| Crystal | Symmetry | Case | Functional | Result |
|---|---|---|---|---|
| rhombohedral FeRh₄Ge₂ | R-3m, #166 | - | r2SCAN meta-GGA | states at the Fermi level per eV per atom of its element (Fe 3d) 0.43; states at the Fermi level per eV per atom of its element (Rh 4d) 0.31; states at the Fermi level per eV per atom of its element (Ge 4s) 0.022; states at the Fermi level per eV per atom of its element (Ge 4p) 0.11 |
| monoclinic C₂₀H₁₂Ag₂O₄ | C2/c, #15 | - | r2SCAN+rVV10 | electrons per atom (filled shells, O 2p) 4.7; band centre from the valence band top (filled shells, O 2p) -4.30 eV |
| rock salt TiC | - | under uniaxial strain of +1.5% in the [001] direction, other dimensions fixed | PET-MAD-S 1.6 (machine-learned potential) | lowest optical phonon at the zone centre (negative if imaginary) 426.3 cm⁻¹ |
| monoclinic BeSi₆C₆ | C2/m, #12 | spin-unpolarized | HSE06 hybrid DFT | energy of formation -0.14 eV per atom |